Simulation summary

At the DFT-r2SCAN level, Ca3Cu4Si4 (Immm) shows a bulk modulus of 82 GPa. At the DFT-r2SCAN level, YPd6Sn (No. 123) shows a mean Bader charge (Y) of 1.74 e, a mean Bader charge (Pd) of -0.44 e and a mean Bader charge (Sn) of 0.88 e. According to DFT-r2SCAN, RaPaO3 (No. 62) has an electron mass (along b) of 0.33 m_e, an electron mass (along a) of 0.35 m_e and an electron mass (along c) of 0.43 m_e. According to DFT-r2SCAN, PuTiF7 (P21) has a nearest neighbours (Ti–F) of 1.85 Å and a nearest neighbours (Pu–F) of 2.27 Å. According to r²SCAN shifted to the HSE06 gap, NaLiOsCl6 (No. 163) has a computed onset above band gap of 0.05 eV, an onset of direct absorption at 10 per μm of 1.68 eV, a direct absorption at 589 nm of 0.67 per μm and an efficiency of an ideal solar cell 0.5 μm thick by direct absorption of 17.7 %. According to DFT-r2SCAN, ordered Mg0.2Zn0.8S (No. 156) has a net moment of 0.0 μB/atom. According to r²SCAN+rVV10, Zn2In2S5 (No. 186) (at 300 K) has a median speed (heat carriers along the worst direction) of 1.9 km/s and a median lifetime (heat carriers along the worst direction) of 73 ps. At the DFT-r2SCAN level, double perovskite LiNd2OsO6 (at 600 K) shows a lattice thermal conductivity (a) of 2.0 W/(m K), a lattice thermal conductivity (b) of 1.7 W/(m K) and a lattice thermal conductivity (c) of 2.1 W/(m K). According to OFR2, Nb2RuZn (No. 123) has a volume of 16 Å³/atom. According to DFT (LDA), NiCN2 (No. 166) has a largest spin moment on one atom of 1.114 μB. According to DFT-r2SCAN, Cu3Ag3Al2 (P-62m) (on the lattice of Au3Ag3Al2) has a resistivity from phonons at 300 K (in the basal plane) of 18.66 μΩ cm, a resistivity from phonons at 300 K (along c) of 12.10 μΩ cm, an electron-phonon coupling constant λ of 0.376 and an electrons' mean free path at 300 K of 11.19 nm. According to DFT-HSE06, TlTeS (P21) has a computed band gap of 1.2 eV. At the vdW-DF2 level, VTiCN (No. 160) (at 7.5 GPa) shows a density of states within about 0.2 eV of the Fermi level of 0.472 states/eV per atom and a mean Fermi velocity of 3.834 10⁵ m/s. According to DFT-r2SCAN, Hf3Ru2Au (P4/mmm) has a width of hyperbolic range of 0.00 eV and a mean interband ε2 from 800 to 2500 nm of 32. At the r²SCAN+SOC level, NbSiBi (No. 129) shows a density of states within about 0.2 eV of the Fermi level of 0.266 states/eV per atom. According to DFT-HSE06, Y2C3N6 (No. 12) has a computed smallest direct gap of 3.798 eV. At the DFT-r2SCAN level, Y2Pd3ZnGe4 (No. 115) (remark: metallic, and in good metals electrons carry most of the heat) shows a bulk over shear modulus of 3.63, a longitudinal sound speed of 4.50 km/s, a transverse sound speed of 2.02 km/s, a mean sound speed of 2.28 km/s, a Debye temperature of 258 K and a minimum lattice thermal conductivity of 0.69 W/(m K). At the DFT-HSE06 level, Rb3Cu3P2 (R-3m) shows a computed band gap of 2.1 eV. At the DFT-r2SCAN level, the (110) surface of RuB4 (No. 137) (remark: may be polar) shows a surface energy of 2.4 J/m2. According to DFT-r2SCAN, Sr6Bi2AsN (P21/c) has a r2SCAN gap without the coupling of 0.94 eV. At the DFT-PBEsol level, CaO2 (C2/c) (-1.5% biaxial strain in the (001) plane) (remark: without LO-TO splitting) shows a top optical phonon of 895 cm-1. According to DFT-r2SCAN, HfNiPtAl (No. 216) has a colour CIELAB (L*) of 69, a colour CIELAB (a*) of -6, a colour CIELAB (b*) of -1 and a colour CIELAB (C*) of 6. At the DFT-r2SCAN level, Nb3Mn2Ga3 (No. 71) shows a states at the Fermi level of 0.51 per eV per atom. According to r²SCAN+rVV10, K2PbPaS4 (No. 10) has a net moment of 0.0 μB/atom.